Simulation summary

r²SCAN+rVV10 run on ThSnGe (010) in Cmcm, No. 63 finished: surface formation energy = 1.55 J/m2
r2SCAN run on ZrMoN2 in P4/mmm, (110) surface finished: surface formation energy = 1.35 J/m2
r2SCAN run on MgHg₂ (110) in P4/nmm, No. 129 finished: surface formation energy = 0.48 J/m2
PBEsol run on Ru2CoAl3 in P4/nmm, (100) surface, 4.1 Å film finished: surface formation energy = 2.59 J/m2